Simulation summary

Crystal; Symmetry; Case; Method; Longest distance from V to its first shell of neighbours [Å]; Change in volume [%]
V6MnCo; Cmmm, #65; under an applied pressure of 2.5 GPa; r²SCAN; 2.951; -1.091